{"formula": "LiBH4 phase III", "xc": "r2SCAN", "stiffness coefficient c44 [GPa]": 22.2, "stiffness coefficient c55 [GPa]": 7.8, "stiffness coefficient c66 [GPa]": 10.6}
{"formula": "C40 CrSi2", "case": "temperature: 300", "xc": "Boltzmann equation in PET-MAD, on a structure that the potential relaxed and DFT didn't", "direction-averaged lattice thermal conductivity at room temperature from the phonon BTE with a machine-learning interatomic potential [W/mK]": 19.14, "κph at room temperature along the most thermally conductive direction, from the BTE using a machine learning potential (MLP) [W/mK]": 24.88, "lattice thermal conductivity along the least conductive direction at room temperature (BTE, machine-learned potential) [W/mK]": 16.27, "κL anisotropy (max/min) at room temperature from the phonon BTE with an ML potential": 1.53, "mean phonon thermal conductivity κph at room temperature for isotopically pure material (Boltzmann transport, machine-learned force field) [W/mK]": 19.98, "average fractional linewidth Γ/ω at room temperature from the phonon BTE with an ML potential [%]": 0.51, "measured": "thermal conductivity 6.28 W/(m K)"}
{"formula": "KPb2(CO3)2F", "sg": "P63/mmc", "xc": "r2SCAN+rVV10", "theoretical density [g/cc]": 5.94, "ΔE vs. competing phases [meV atom⁻¹]": -10, "atomization energy per atom [eV/atom]": 5.16, "measured": "density 5.807 g/cm³ (X-ray density)"}
{"formula": "lanthanum yttrium iridium oxide (La16YIr15O48)", "sg": "P-1", "case": "(001) surface", "xc": "r2SCAN", "remark": "may be polar", "γ_surf [J/m2]": 1.47}